MACE-MPA-0 (machine-learned potential) predicts that La4Y2O9 (C2/m) has a conventional cell volume (Z = 2) of 469.8 Å³.